DFT results

Compound	Symmetry	Method	Result
ordered Ba₀.₅Ca₀.₅Ni₂Si	P-6m2, No. 187	r²SCAN	avg. Bader charge (Ba) 1.15 e; avg. Bader charge (Ca) 1.40 e; avg. Bader charge (Ni) -0.56 e; avg. Bader charge (Si) -0.15 e
CoNi5Pt2	I4/mmm	r²SCAN	avg. Bader charge (Co) 0.25 e; avg. Bader charge (Ni) 0.12 e; avg. Bader charge (Pt) -0.41 e
MgFe₄P₄O₁₆	P-1, No. 2	r²SCAN+U	avg. Bader charge (Mg) 1.78 e; avg. Bader charge (Fe) 1.77 e; avg. Bader charge (P) 3.86 e; avg. Bader charge (O) -1.52 e
AlCu₄Lu	Cmmm, No. 65	r²SCAN	avg. Bader charge (Lu) 1.67 e; avg. Bader charge (Cu) -0.76 e; avg. Bader charge (Al) 1.36 e
Sn2TeSe3	Pm	r²SCAN+rVV10	avg. Bader charge (Sn) 1.24 e; avg. Bader charge (Te) -0.40 e; avg. Bader charge (Se) -0.69 e
WHfScO₆	P4₂nm, No. 102	r²SCAN+U	avg. Bader charge (Sc) 2.15 e; avg. Bader charge (Hf) 2.75 e; avg. Bader charge (W) 2.92 e; avg. Bader charge (O) -1.30 e
ordered Hf₁.₅Ti₀.₅Sb	Immm, No. 71	r²SCAN	avg. Bader charge (Hf) 0.99 e; avg. Bader charge (Ti) 0.77 e; avg. Bader charge (Sb) -1.87 e
LiCN	Pnma	r²SCAN	avg. Bader charge (Li) 0.90 e; avg. Bader charge (C) 0.78 e; avg. Bader charge (N) -1.68 e
C₁₈H₁₄FN₃O₂S₂	P-1, No. 2	r²SCAN+rVV10	avg. Bader charge (C) 0.24 e; avg. Bader charge (H) 0.08 e; avg. Bader charge (O) -1.19 e; avg. Bader charge (N) -0.93 e; avg. Bader charge (S) 0.19 e; avg. Bader charge (F) -0.70 e
VSn₂NaCl₈	P2/m, No. 10	r²SCAN+U+rVV10	avg. Bader charge (Na) 0.88 e; avg. Bader charge (Sn) 1.35 e; avg. Bader charge (V) 1.78 e; avg. Bader charge (Cl) -0.67 e
PtRh₂Ca₆	Immm, No. 71	r²SCAN	avg. Bader charge (Ca) 1.18 e; avg. Bader charge (Rh) -2.32 e; avg. Bader charge (Pt) -2.43 e
GaSbS3	P21/c	r²SCAN+rVV10	avg. Bader charge (Ga) 1.35 e; avg. Bader charge (Sb) 1.28 e; avg. Bader charge (S) -0.88 e
Sr₃P₆O₆N₈	P-3, No. 147	r²SCAN	avg. Bader charge (Sr) 1.70 e; avg. Bader charge (P) 3.70 e; avg. Bader charge (O) -1.58 e; avg. Bader charge (N) -2.23 e
CoRb₂CsCl₅	I4/mcm, No. 140	r²SCAN+U+rVV10	avg. Bader charge (Cs) 0.87 e; avg. Bader charge (Rb) 0.86 e; avg. Bader charge (Co) 1.20 e; avg. Bader charge (Cl) -0.76 e
InAu₂Te₃	Cc, No. 9	r²SCAN+rVV10	avg. Bader charge (Au) -0.27 e; avg. Bader charge (In) 0.76 e; avg. Bader charge (Te) -0.08 e
LiTlZrF6	P-31c	r²SCAN	avg. Bader charge (Li) 0.92 e; avg. Bader charge (Tl) 0.93 e; avg. Bader charge (Zr) 2.86 e; avg. Bader charge (F) -0.79 e
Ba4SbS2	Cmcm	r²SCAN+rVV10	avg. Bader charge (Ba) 1.27 e; avg. Bader charge (Sb) -1.90 e; avg. Bader charge (S) -1.50 e
AlAu₃Ca₂	Fmmm, No. 69	r²SCAN	avg. Bader charge (Ca) 1.44 e; avg. Bader charge (Au) -1.40 e; avg. Bader charge (Al) 1.32 e
AlAuTe₂	Cc, No. 9	r²SCAN+rVV10	avg. Bader charge (Au) -0.45 e; avg. Bader charge (Al) 2.01 e; avg. Bader charge (Te) -0.78 e
CrYSbO₆	P-31c, No. 163	r²SCAN+U	avg. Bader charge (Y) 2.35 e; avg. Bader charge (Cr) 2.11 e; avg. Bader charge (Sb) 3.06 e; avg. Bader charge (O) -1.25 e
ZnAtO₄H	Cc, No. 9	r²SCAN	avg. Bader charge (Zn) 1.35 e; avg. Bader charge (At) 2.78 e; avg. Bader charge (O) -1.19 e; avg. Bader charge (H) 0.61 e
UCr₂Se₆	C2/m, No. 12	r²SCAN+rVV10	avg. Bader charge (Cr) 1.21 e; avg. Bader charge (U) 1.92 e; avg. Bader charge (Se) -0.72 e
Be₂Gd₂GeO₇	P-42₁m, No. 113	r²SCAN	avg. Bader charge (Gd) 2.21 e; avg. Bader charge (Be) 1.75 e; avg. Bader charge (Ge) 2.48 e; avg. Bader charge (O) -1.49 e
Zr₈C₃As₂N₃	P-3m1, No. 164	r²SCAN	avg. Bader charge (Zr) 1.87 e; avg. Bader charge (C) -2.08 e; avg. Bader charge (As) -1.42 e; avg. Bader charge (N) -1.97 e
PtCo₃	C2/m, No. 12	r²SCAN	avg. Bader charge (Co) 0.25 e; avg. Bader charge (Pt) -0.76 e
AgPt₂Ca₂	Immm, No. 71	r²SCAN	avg. Bader charge (Ca) 1.40 e; avg. Bader charge (Pt) -1.23 e; avg. Bader charge (Ag) -0.33 e
MoZr₅	P4/mmm, No. 123	r²SCAN	avg. Bader charge (Zr) 0.27 e; avg. Bader charge (Mo) -1.37 e
Mg₂NF	R-3m, No. 166	r²SCAN	avg. Bader charge (Mg) 1.72 e; avg. Bader charge (N) -2.44 e; avg. Bader charge (F) -0.99 e
Al₁₀Mn₂La	Cmcm, No. 63	r²SCAN	avg. Bader charge (La) 1.26 e; avg. Bader charge (Mn) -1.46 e; avg. Bader charge (Al) 0.17 e
La2MnO2Se2	Cmc21	r²SCAN	avg. Bader charge (La) 2.03 e; avg. Bader charge (Mn) 1.20 e; avg. Bader charge (O) -1.35 e; avg. Bader charge (Se) -1.28 e
Ga₂Y₄Ge₅	P2/m, No. 10	r²SCAN	avg. Bader charge (Y) 1.62 e; avg. Bader charge (Ga) -0.77 e; avg. Bader charge (Ge) -0.99 e
Bi₂AgPtBa	P4/nmm, No. 129	r²SCAN+rVV10	avg. Bader charge (Ba) 1.31 e; avg. Bader charge (Pt) -1.07 e; avg. Bader charge (Ag) -0.23 e; avg. Bader charge (Bi) 0.00 e